Q: What does r²SCAN give for In4Sr2Ba3 (P-3m1)?
A: The ΔE_hull is 59 meV atom⁻¹, the E_coh is 2.61 eV atom⁻¹, the density of states at the Fermi energy is 0.72 per eV per atom, the Sommerfeld constant without mass enhancement is 15.30 mJ/(mol K²) and the calculated density is 5.06 g/cm^3.

Task: estimate the r²SCAN result for In2PdBa3 (C2/c).
Answer: ΔE_hull 42 meV atom⁻¹, E_coh 3.04 eV atom⁻¹, density of states at the Fermi energy 0.65 per eV per atom, Sommerfeld constant without mass enhancement 9.12 mJ/(mol K²) and calculated density 5.44 g/cm^3

Task: estimate the r²SCAN result for Fe5Mn2Cr (I4/mmm).
Answer: ΔE_hull 163 meV atom⁻¹, E_coh 4.00 eV atom⁻¹, density of states at the Fermi energy 0.78 per eV per atom, Sommerfeld constant without mass enhancement 14.72 mJ/(mol K²) and calculated density 7.43 g/cm^3

Task: estimate the r²SCAN result for AlAu11Ba (C2/m).
Answer: ΔE_hull 11 meV atom⁻¹, E_coh 3.63 eV atom⁻¹, density of states at the Fermi energy 0.26 per eV per atom, Sommerfeld constant without mass enhancement 7.9 mJ/(mol K²), calculated density 15.27 g/cm^3 and formation energy with SOC -0.297 eV atom⁻¹

Task: estimate the r²SCAN result for Al4IrLa (Cmcm).
Answer: ΔE_hull 69 meV atom⁻¹, E_coh 4.97 eV atom⁻¹, density of states at the Fermi energy 0.33 per eV per atom, Sommerfeld constant without mass enhancement 4.68 mJ/(mol K²), calculated density 6.23 g/cm^3 and formation energy with SOC -0.724 eV atom⁻¹

Q: What does r²SCAN give for V12Ge3Sb (Pmmm)?
A: The ΔE_hull is 10 meV atom⁻¹, the E_coh is 4.74 eV atom⁻¹, the density of states at the Fermi energy is 1.20 per eV per atom, the Sommerfeld constant without mass enhancement is 45.3 mJ/(mol K²), the calculated density is 7.22 g/cm^3 and the formation energy with SOC is -0.348 eV atom⁻¹.

Q: What does r²SCAN give for Au6La2Ca (P6/mmm)?
A: The ΔE_hull is 13 meV atom⁻¹, the E_coh is 4.22 eV atom⁻¹, the density of states at the Fermi energy is 0.69 per eV per atom, the Sommerfeld constant without mass enhancement is 14.67 mJ/(mol K²), the calculated density is 11.6 g/cm^3 and the formation energy with SOC is -0.841 eV atom⁻¹.

Q: What does r²SCAN+rVV10 give for La3PTe2 (P-3m1)?
A: The ΔE_hull is 11 meV atom⁻¹, the E_coh is 5.42 eV atom⁻¹, the density of states at the Fermi energy is 0.46 per eV per atom, the Sommerfeld constant without mass enhancement is 6.54 mJ/(mol K²), the calculated density is 6.17 g/cm^3 and the formation energy with SOC is -1.878 eV atom⁻¹.

Task: estimate the r²SCAN+rVV10 result for Cu2K3Br2Cl5 (I4/mmm).
Answer: ΔE_hull 5 meV atom⁻¹, E_coh 3.17 eV atom⁻¹, density of states at the Fermi energy 0.21 per eV per atom, Sommerfeld constant without mass enhancement 6.0 mJ/(mol K²) and calculated density 3.31 g/cm^3

Task: estimate the r²SCAN+rVV10 result for La4BiSe3 (I4/mmm).
Answer: ΔE_hull 44 meV atom⁻¹, E_coh 5.43 eV atom⁻¹, density of states at the Fermi energy 0.56 per eV per atom, Sommerfeld constant without mass enhancement 10.48 mJ/(mol K²), calculated density 6.86 g/cm^3 and formation energy with SOC -1.985 eV atom⁻¹

Task: estimate the r²SCAN result for AlGa5Ca6 (Cmmm).
Answer: ΔE_hull 74 meV atom⁻¹, E_coh 2.95 eV atom⁻¹, density of states at the Fermi energy 0.43 per eV per atom, Sommerfeld constant without mass enhancement 12.0 mJ/(mol K²) and calculated density 3.49 g/cm^3

Q: What does r²SCAN give for Fe3W (Fm-3m)?
A: The ΔE_hull is 118 meV atom⁻¹, the E_coh is 5.37 eV atom⁻¹, the density of states at the Fermi energy is 0.62 per eV per atom, the Sommerfeld constant without mass enhancement is 5.88 mJ/(mol K²), the calculated density is 11.63 g/cm^3 and the formation energy with SOC is 0.124 eV atom⁻¹.

Task: estimate the r²SCAN result for Ti2N2S (P-3m1).
Answer: ΔE_hull 54 meV atom⁻¹, E_coh 5.97 eV atom⁻¹, density of states at the Fermi energy 0.03 per eV per atom, Sommerfeld constant without mass enhancement 0.35 mJ/(mol K²) and calculated density 4.28 g/cm^3

Q: What does r²SCAN+rVV10 give for CrV2Te6 (C2/m)?
A: The ΔE_hull is 79 meV atom⁻¹, the E_coh is 3.59 eV atom⁻¹, the density of states at the Fermi energy is 0.41 per eV per atom, the Sommerfeld constant without mass enhancement is 8.73 mJ/(mol K²), the calculated density is 6.41 g/cm^3 and the formation energy with SOC is -0.413 eV atom⁻¹.

Q: What does r²SCAN give for Co2SbTe3 (Pm)?
A: The ΔE_hull is 8 meV atom⁻¹, the E_coh is 3.30 eV atom⁻¹, the density of states at the Fermi energy is 0.31 per eV per atom, the Sommerfeld constant without mass enhancement is 4.44 mJ/(mol K²), the calculated density is 7.98 g/cm^3 and the formation energy with SOC is -0.159 eV atom⁻¹.

Q: What does r²SCAN give for PrSiAs3 (Pna2_1)?
A: The ΔE_hull is 30 meV atom⁻¹, the density of states at the Fermi energy is 0.07 per eV per atom, the Sommerfeld constant without mass enhancement is 0.85 mJ/(mol K²) and the calculated density is 5.51 g/cm^3.

Q: What does r²SCAN give for Hf2CrFe3 (R-3m)?
A: The ΔE_hull is 94 meV atom⁻¹, the E_coh is 5.13 eV atom⁻¹, the density of states at the Fermi energy is 0.78 per eV per atom, the Sommerfeld constant without mass enhancement is 11.04 mJ/(mol K²), the calculated density is 11 g/cm^3 and the formation energy with SOC is -0.103 eV atom⁻¹.

Task: estimate the r²SCAN result for Au6Cu2Pd (C2/m).
Answer: ΔE_hull 7 meV atom⁻¹, E_coh 3.67 eV atom⁻¹, density of states at the Fermi energy 0.30 per eV per atom, Sommerfeld constant without mass enhancement 6.39 mJ/(mol K²), calculated density 16.4 g/cm^3 and formation energy with SOC -0.072 eV atom⁻¹

Q: What does r²SCAN give for Y3Cu2Ag (P4/mmm)?
A: The ΔE_hull is 17 meV atom⁻¹, the E_coh is 4.09 eV atom⁻¹, the density of states at the Fermi energy is 0.55 per eV per atom, the Sommerfeld constant without mass enhancement is 7.74 mJ/(mol K²) and the calculated density is 6.38 g/cm^3.

Task: estimate the r²SCAN result for Rh3YbB2 (P6/mmm).
Answer: ΔE_hull 0.0 meV atom⁻¹, E_coh 5.85 eV atom⁻¹, density of states at the Fermi energy 0.65 per eV per atom, Sommerfeld constant without mass enhancement 9.24 mJ/(mol K²), calculated density 10.74 g/cm^3 and formation energy with SOC -0.729 eV atom⁻¹

Q: What does r²SCAN give for GaZn2Ca3 (P-3m1)?
A: The ΔE_hull is 34 meV atom⁻¹, the E_coh is 2.33 eV atom⁻¹, the density of states at the Fermi energy is 0.55 per eV per atom, the Sommerfeld constant without mass enhancement is 7.80 mJ/(mol K²) and the calculated density is 3.65 g/cm^3.

Q: What does r²SCAN give for Th2MgRuTl (P21/m)?
A: The ΔE_hull is 0.0 meV atom⁻¹, the E_coh is 4.76 eV atom⁻¹, the density of states at the Fermi energy is 0.59 per eV per atom, the Sommerfeld constant without mass enhancement is 6.95 mJ/(mol K²), the calculated density is 9.96 g/cm^3 and the formation energy with SOC is -0.390 eV atom⁻¹.

Q: What does r²SCAN give for Ir2NiGe4 (C2/m)?
A: The ΔE_hull is 66 meV atom⁻¹, the E_coh is 5.16 eV atom⁻¹, the density of states at the Fermi energy is 0.31 per eV per atom, the Sommerfeld constant without mass enhancement is 5.18 mJ/(mol K²), the calculated density is 10.51 g/cm^3 and the formation energy with SOC is -0.231 eV atom⁻¹.

Q: What does r²SCAN give for Ga2Rh3Ni (P-3m1)?
A: The ΔE_hull is 0.0 meV atom⁻¹, the E_coh is 4.98 eV atom⁻¹, the density of states at the Fermi energy is 0.35 per eV per atom, the Sommerfeld constant without mass enhancement is 5.04 mJ/(mol K²) and the calculated density is 10.67 g/cm^3.

Q: What does r²SCAN give for Al5MgLa6 (Cmmm)?
A: The ΔE_hull is 65 meV atom⁻¹, the E_coh is 3.95 eV atom⁻¹, the density of states at the Fermi energy is 0.53 per eV per atom, the Sommerfeld constant without mass enhancement is 15.0 mJ/(mol K²) and the calculated density is 4.86 g/cm^3.

Q: What does r²SCAN give for Pd9CaSr2 (R-3m)?
A: The ΔE_hull is 28 meV atom⁻¹, the E_coh is 4.08 eV atom⁻¹, the density of states at the Fermi energy is 0.81 per eV per atom, the Sommerfeld constant without mass enhancement is 22.8 mJ/(mol K²) and the calculated density is 8.54 g/cm^3.

Q: What does r²SCAN give for YRh2P (Cmcm)?
A: The ΔE_hull is 0.0 meV atom⁻¹, the E_coh is 5.77 eV atom⁻¹, the density of states at the Fermi energy is 0.40 per eV per atom, the Sommerfeld constant without mass enhancement is 3.76 mJ/(mol K²) and the calculated density is 7.96 g/cm^3.

Q: What does r²SCAN give for GaInSc4O (Cmcm)?
A: The ΔE_hull is 63 meV atom⁻¹, the E_coh is 4.75 eV atom⁻¹, the density of states at the Fermi energy is 0.19 per eV per atom, the Sommerfeld constant without mass enhancement is 3.22 mJ/(mol K²) and the calculated density is 4.63 g/cm^3.

Task: estimate the r²SCAN result for Mn5Ti3P4 (Pm).
Answer: ΔE_hull 14 meV atom⁻¹, E_coh 4.56 eV atom⁻¹, density of states at the Fermi energy 0.51 per eV per atom, Sommerfeld constant without mass enhancement 14.5 mJ/(mol K²) and calculated density 5.84 g/cm^3

Task: estimate the r²SCAN result for Zn15Zr2Mg2 (R-3m).
Answer: ΔE_hull 48 meV atom⁻¹, E_coh 2.11 eV atom⁻¹, density of states at the Fermi energy 0.22 per eV per atom, Sommerfeld constant without mass enhancement 10.1 mJ/(mol K²) and calculated density 6.95 g/cm^3

Task: estimate the r²SCAN result for Pd2Sr3O5 (Immm).
Answer: ΔE_hull 29 meV atom⁻¹, E_coh 4.88 eV atom⁻¹, density of states at the Fermi energy 0.06 per eV per atom, Sommerfeld constant without mass enhancement 1.4 mJ/(mol K²) and calculated density 6.29 g/cm^3

Q: What does r²SCAN give for BaPd2Sn2 (P4/nmm)?
A: The ΔE_hull is 0.0 meV atom⁻¹, the E_coh is 4.10 eV atom⁻¹, the density of states at the Fermi energy is 0.52 per eV per atom, the Sommerfeld constant without mass enhancement is 6.10 mJ/(mol K²), the calculated density is 7.95 g/cm^3 and the formation energy with SOC is -0.745 eV atom⁻¹.